Computed values

Y6AlGaN2 [Fm-3m, cubic] | DFT (LDA) | cell volume: 813.3 Å³ | number of formula units Z: 4
Cu2CdSiTe4 [Fmm2] | hybrid DFT (HSE06) | unit cell volume (32 atoms): 903.6 Å³ | volume per atom: 28.24 Å³
Hg2STe [P3m1, trigonal] | PBEsol+D3(BJ) | unit cell volume: 231.2 Å³ | number of formula units Z: 2
Au [Fm-3m] | DFT (r2SCAN) | unit-cell volume (4 atoms): 70.14 Å³
Cs2AgRuCl6 [Fm-3m] | r2SCAN+rVV10 | unit cell volume (Z = 4): 1043 Å³
Mg2HgZn2Te5 [I-4m2] | PET-OMat-S+D3(BJ) (machine-learned potential) | conventional cell volume (20 atoms): 628.3 Å³
Rb2Bi2Co2O7 [C2/m] | PBE+U | cell volume V (Z = 2): 538.2 Å³
Co2NiPt [Ama2, orthorhombic] | DFT (r2SCAN) | cell volume V (16 atoms): 191.7 Å³
Ba3Mn2O5 [Immm] | r2SCAN+rVV10 (remark: not the ground state) | unit-cell volume: 324.1 Å³ | number of formula units Z: 2
LaAgAuAl2 [I-4m2] | DFT (r2SCAN) | volume of the unit cell: 212.5 Å³ | number of formula units Z: 2 | volume per atom: 21.25 Å³
SrCa2Ga3 [P4/mmm, tetragonal] | PET-OMAD-S (machine-learned potential) | unit-cell volume (Z = 1): 150.1 Å³
BaAl4SnTe8 [C2, monoclinic] | DFT (r2SCAN) | volume of the unit cell (Z = 2): 973.8 Å³ | volume per atom: 34.78 Å³